Q: What does revPBE give for Ag2FBr (space group P4/nmm) (remark: doubtful: it relaxed to a cell whose proportions differ from the given one's by over 8%)?
A: The cell volume V is 202.1 Å³ and the number of formula units Z is 2.

Task: estimate the HSEsol+SOC result for Mg5Ru4In (space group P4/mmm).
Answer: unit cell volume (10 atoms) 157.8 Å³